Computed values

DFT (r2SCAN) gives Mo₃GaC₂ in #26 a volume of the unit cell (Z = 8) of 600.5 Å³.
DFT (PBEsol) gives ZnSnAs₂ in #115 a volume of the unit cell (Z = 1) of 100.2 Å³.
DFT (PBE) predicts that monoclinic AlGaO₃ has a volume of the unit cell of 208.4 Å³, a number of atoms in the cell of 20 and a volume per atom of 10.42 Å³.
DFT (PBE) predicts that MoS₂ in #216 has a volume of the unit cell of 886.1 Å³, a number of atoms in the cell of 48 and a volume per atom of 18.46 Å³.
hybrid DFT (HSE06) gives Ag₂GaBS₄ in #82 a volume of the unit cell (Z = 2) of 302.1 Å³.
DFT (PBEsol) gives xenotime YPO4 in I41/amd a volume of the unit cell (Z = 4) of 284.6 Å³ and a volume per atom of 11.86 Å³.
optB88-vdW predicts that CaTlO₃ in #221 has a volume of the unit cell of 77.57 Å³ and a number of atoms in the cell of 5.
DFT (r2SCAN) predicts that BaCa₂SiO₅ in #111 has a volume of the unit cell (9 atoms) of 136.7 Å³.
hybrid DFT (HSE06) predicts that Cu₂AuSbSe₄ in #121 has a volume of the unit cell of 386.6 Å³ and a number of atoms in the cell of 16.
revPBE+D3(BJ) predicts that SiC in #58 has a volume of the unit cell of 85.15 Å³ and a number of formula units Z of 4.
DFT (PBEsol) gives In₂GaAs₃ in #156 a volume of the unit cell of 158.1 Å³ and a number of atoms in the cell of 6.
r²SCAN+U gives lammerite (Cu₃(AsO₄)₂) a volume of the unit cell of 291.5 Å³ and a number of atoms in the cell of 26.